[BEEF-vdW] UPSe in P4/nmm: cell volume = 129.7 Å³, number of formula units Z = 2, volume per atom = 21.62 Å³
[r2SCAN] sodium antimony disulfide (NaSbS2) in No. 12: cell volume (Z = 4) = 378.4 Å³
[PBE] Al1 Ga1 La2 O6 in No. 148: cell volume (hexagonal axes) = 349.8 Å³, number of formula units Z = 3, volume per atom = 11.66 Å³
[r2SCAN] Sm3Si6N11 in P4bm: cell volume = 486.0 Å³, number of atoms in the cell = 40, volume per atom = 12.15 Å³
[r2SCAN] Nb2 Se5 in No. 12: cell volume (14 atoms) = 482.2 Å³
[PET-OMat-S (machine-learned potential)] Co1 Pd3 in No. 15: cell volume (16 atoms) = 230.0 Å³, volume per atom = 14.37 Å³
[PBE] Mn1 S2 Zn1 in No. 164 (remark: not the ground state): cell volume = 68.67 Å³, number of atoms in the cell = 4, volume per atom = 17.17 Å³
[PBEsol] monoclinic Dy2O3 in C2/m: cell volume = 403.8 Å³, number of atoms in the cell = 30
[r2SCAN] Hf1 Mo2 O5 in No. 223: cell volume = 574.6 Å³, number of formula units Z = 6
[PBEsol] Cs1 K1 P1 Rb1 in No. 186: cell volume (Z = 2) = 318.4 Å³, volume per atom = 39.80 Å³
[PBE] palladium (Pd) in No. 225: cell volume = 61.95 Å³, number of atoms in the cell = 4
[r2SCAN] Ca1 Fe1 Ge2 Mn1 in No. 129: cell volume (10 atoms) = 179.7 Å³, volume per atom = 17.97 Å³
[r2SCAN] Ca1 N2 Sn1 Zn1 in No. 14: cell volume (20 atoms) = 294.0 Å³, volume per atom = 14.70 Å³
[r2SCAN] Bi5TiNbWO15 in Cc: cell volume (Z = 4) = 1249 Å³
[LDA] Pb2 Se1 Te4 Zn3 in No. 44: cell volume (Z = 2) = 633.5 Å³, volume per atom = 31.68 Å³
[r2SCAN] La2GaAl2Ge in P-6m2: cell volume = 144.4 Å³, number of formula units Z = 1
[PBEsol] Br1 Cl3 Co1 Cu1 in No. 1: cell volume (Z = 1) = 149.9 Å³
[SevenNet-l3i5 (machine-learned potential)] AuCdSn2 in P-6m2: cell volume = 205.1 Å³, number of atoms in the cell = 8, volume per atom = 25.64 Å³
[PBEsol] Li4PCl in R-3m: cell volume (hexagonal axes) = 319.3 Å³, number of formula units Z = 3
[LDA] Cl3 Cs1 Li2 in No. 115: cell volume (Z = 1) = 137.5 Å³, volume per atom = 22.91 Å³
[r2SCAN] calcio-olivine (dicalcium silicate): cell volume = 386.7 Å³, number of formula units Z = 4
[r2SCAN+rVV10] Lu1 Te7 Th2 in No. 11: cell volume = 648.6 Å³, number of formula units Z = 2
[HSE06] Be2 Po1 Te1 in No. 122: cell volume = 376.8 Å³, number of formula units Z = 4
[SCAN] half-Heusler LuAuSn: cell volume (Z = 4) = 279.8 Å³